{"compound": "zinc-blende BeS", "space_group": "F-43m", "system": "S(2p) photoemission peak, reference: 2H-TaS2, in space group 194", "method": "DFT (r2SCAN)", "binding energy from the valence band top [eV]": 160.91, "binding energy shift [eV]": 0.10, "initial state part of the shift [eV]": -1.10, "screening part of the shift [eV]": 1.20}
{"compound": "LaCu2Si2", "space_group": "I4/mmm", "method": "DFT (r2SCAN)", "absorption of a small sphere in water (400 to 700 nm) [μm²/μm³]": 15, "absorption of a small sphere in water (700 to 1350 nm) [μm²/μm³]": 6.9}
{"compound": "rhombohedral LaHgSbS", "space_group": "R-3m", "method": "DFT-PBEsol", "volume [Å³/atom]": 27.9}
{"compound": "tetragonal BiSc2O2", "space_group": "I4/mmm", "method": "r2SCAN+rVV10", "bulk modulus [GPa]": 89}
{"compound": "ZrGa3", "space_group": "I4/mmm", "system": "(112) surface", "method": "RPA, on RPBE's structures", "adsorption energy of CO in the RPA [eV]": -1.02}
{"compound": "rhombohedral NiCu2P", "space_group": "R3m", "method": "DFT (r2SCAN)", "remark": "metallic, and in good metals electrons carry most of the heat", "bulk over shear modulus": 3.64, "longitudinal sound speed [km/s]": 5.26, "transverse sound speed [km/s]": 2.36, "mean sound speed [km/s]": 2.66, "Debye temperature [K]": 345, "minimum lattice thermal conductivity [W/(m K)]": 1.1}
{"compound": "TaIrGa", "space_group": "P-6m2", "method": "DFT (r2SCAN)", "shear modulus [GPa]": 111, "Young's modulus [GPa]": 290, "Poisson ratio": 0.30, "density [g/cm³]": 16, "hydrostatic bulk modulus [GPa]": 244, "universal anisotropy index": 0.67}
{"compound": "hexagonal Ca2RhGa3", "space_group": "P63/mmc", "method": "DFT (r2SCAN)", "electrons per atom (filled shells, Rh 4d)": 8.5, "band centre from the Fermi level (filled shells, Rh 4d) [eV]": -2.28, "electrons per atom (filled shells, Ga 4s)": 1.2, "band centre from the Fermi level (filled shells, Ga 4s) [eV]": -6.35, "electrons per atom (filled shells, Ga 4p)": 2.6, "band centre from the Fermi level (filled shells, Ga 4p) [eV]": -2.73}
{"compound": "tetragonal Na5Dy4Si4O16F", "space_group": "I-4", "method": "DFT (r2SCAN)", "mean phonon frequency (Na) [cm-1]": 172, "mean phonon frequency (Dy) [cm-1]": 144, "mean phonon frequency (Si) [cm-1]": 602, "mean phonon frequency (O) [cm-1]": 471, "mean phonon frequency (F) [cm-1]": 266}
{"compound": "tetragonal B2CS", "space_group": "I-42d", "system": "N_{S} defect, in the growth that favours it most", "method": "r2SCAN with HSE06 band edges", "formation energy with Fermi level in mid gap [eV]": 1.55}
{"compound": "Sr6SnO8", "space_group": "Fm-3m", "system": "O vacancy, site 24e at 0.21 0 0", "method": "hybrid DFT (HSE06)", "remark": "further charges may be stable", "transition level above valence band (+2/+1) [eV]": 2.57, "transition level below conduction band (+2/+1) [eV]": 1.40, "transition level above valence band (+1/0) [eV]": 2.87, "transition level below conduction band (+1/0) [eV]": 1.09}
{"compound": "orthorhombic Ba2LaInS5", "space_group": "Cmc21", "method": "r2SCAN+rVV10", "electron effective mass [m_e]": 0.35}
{"compound": "monoclinic InSeS", "space_group": "P21/c", "system": "H_{i} defect", "method": "the study of a defect (r2SCAN+rVV10, against HSE06's band edges)", "defect's formation energy in mid-gap, under the growth that favours it [eV]": 0.74}
{"compound": "wurtzite GaN", "space_group": "P63mc", "system": "In_{Ga}-Fe_{Ga}", "method": "hybrid DFT (HSE06)", "binding energy (positive if they attract) (Fermi level at the valence band's top) [eV]": 0.07, "binding energy (positive if they attract) (Fermi level at mid-gap) [eV]": 0.02, "binding energy (positive if they attract) (Fermi level at the conduction band's bottom) [eV]": 0.02, "binding energy (positive if they attract) (between neutral defects) [eV]": 0.02}
{"compound": "C2H12ClNNa2O8P2", "space_group": "P21/m", "method": "r2SCAN+rVV10", "bulk over shear modulus": 2.15, "longitudinal sound speed [km/s]": 5.03, "transverse sound speed [km/s]": 2.70, "mean sound speed [km/s]": 3.01, "Debye temperature [K]": 418, "minimum lattice thermal conductivity [W/(m K)]": 1.3}
{"compound": "tetragonal B3P2Sb", "space_group": "P-4m2", "method": "PBE0+SOC", "theoretical band gap [eV]": 1.41}
{"compound": "film of AuSn4(001) on hexagonal BN(0001)", "method": "r2SCAN+rVV10 with HSE06 band edges", "remark": "this method failed a lab check: a barrier's change between two metals on one substrate", "electron barrier [eV]": 2.97, "hole barrier [eV]": 2.55}
{"compound": "cubic HfNb2Ir", "space_group": "F-43m", "method": "DFT (r2SCAN)", "electrons per atom (filled shells, Hf 5d)": 3.0, "band centre from the Fermi level (filled shells, Hf 5d) [eV]": -2.30, "electrons per atom (filled shells, Nb 4d)": 4.3, "band centre from the Fermi level (filled shells, Nb 4d) [eV]": -1.91, "electrons per atom (filled shells, Ir 5d)": 7.8, "band centre from the Fermi level (filled shells, Ir 5d) [eV]": -3.45}
{"compound": "tetragonal Zr2CuAuIn2", "space_group": "P-4m2", "method": "hybrid DFT (HSE06)", "theoretical band gap [eV]": 0.00}
{"compound": "tetragonal Sr2Rh4InSb3", "space_group": "P-4m2", "method": "DFT (r2SCAN)", "field gradient Vzz (Sr) [×10²¹ V/m²]": 1.54, "field gradient's asymmetry (Sr)": 0.36, "quadrupole coupling size (Sr) [MHz]": 11.4, "highest NQR line (Sr) [MHz]": 1.88, "field gradient Vzz (In) [×10²¹ V/m²]": -3.02, "field gradient's asymmetry (In)": 0.00}
{"compound": "orthorhombic Ag3P2O7", "space_group": "Imma", "method": "r2SCAN shifted to the HSE06 gap", "theoretical onset above band gap [eV]": 0.00, "onset of direct absorption at 10 per μm [eV]": 1.57, "direct absorption at 589 nm [per μm]": 30, "efficiency of an ideal solar cell 0.5 μm thick by direct absorption [%]": 32.9}
{"compound": "triclinic C12H14Cu3N16O6", "space_group": "P-1", "method": "r2SCAN+rVV10 shifted to the HSE06 gap", "theoretical onset above band gap [eV]": 0.58, "onset of direct absorption at 10 per μm [eV]": 3.38, "direct absorption at 589 nm [per μm]": 0.00, "efficiency of an ideal solar cell 0.5 μm thick by direct absorption [%]": 2.7}
{"compound": "NbIr on GaN(0001)", "method": "r2SCAN with HSE06 band edges", "remark": "this method failed its lab check", "electron barrier [eV]": 1.07, "hole barrier [eV]": 2.09}
{"compound": "cubic TiNH", "space_group": "F-43m", "system": "on the lattice of ZrNH", "method": "hybrid DFT (HSE06)", "remark": "doubtful", "lowest optical phonon at the zone centre (negative if imaginary) [cm⁻¹]": -302.6}
{"compound": "SrCuMnSe3", "space_group": "P21/m", "method": "hybrid DFT (HSE06)", "magnetic moment [μB/atom]": 0.67}
{"compound": "Li2CaSe2", "space_group": "P-3m1", "method": "DFT (r2SCAN)", "electron effective mass [m_e]": 0.64}
{"compound": "tetragonal TiNbSn2As2", "space_group": "P4mm", "method": "hybrid DFT (HSE06)", "bulk modulus [GPa]": 119}
{"compound": "orthorhombic AsOF", "space_group": "Pna21", "method": "HSE06+D3(BJ)", "volume [Å³/atom]": 17.1}
{"compound": "monoclinic NaFeZr2F11", "space_group": "C2/m", "method": "r2SCAN+U", "magnetic moment [μB/atom]": 0.00}
{"compound": "trigonal Ca3PbSn2O9", "space_group": "P-3m1", "method": "MACE-MPA-0 (machine-learned potential)", "volume [Å³/atom]": 14.3}
{"compound": "hexagonal Sc3Zr3RuBi2", "space_group": "P-62m", "method": "DFT (r2SCAN)", "interband ε2 (3 eV)": 17, "interband ε2 (5 eV)": 8.8}
{"compound": "monoclinic PbSCl", "space_group": "C2/m", "method": "r2SCAN+rVV10", "field gradient Vzz (Cl) [×10²¹ V/m²]": 2.96, "field gradient's asymmetry (Cl)": 0.97, "quadrupole coupling size (Cl) [MHz]": 5.85, "highest NQR line (Cl) [MHz]": 3.35}